- hexagonal intermetallic Ta$_{4}$Al$_{3}$ [P6/mmm]: DFT (PBEsol) cell volume (7 atoms) 114.4 Å³, volume per atom 16.35 Å³
- tetragonal intermetallic TaW$_{2}$Co$_{12}$ [I4/m]: DFT (PBEsol) unit cell volume (30 atoms) 337.4 Å³, volume per atom 11.25 Å³